Computed values

Cs₂HgCl₄ in I4/mmm was studied in HSE, where its volume of the conventional unit cell (Z = 2) equals 503.7 Å³.